DFT results

compound & symmetry & case & functional & perpendicular strain ε$_⊥$ along the (10-10) normal [%] \\
\hline
K$_4$ZnSb$_2$ & R-3m & ε$_{biax}$ = +1% in the (10-10) plane & r²SCAN & -0.541 \\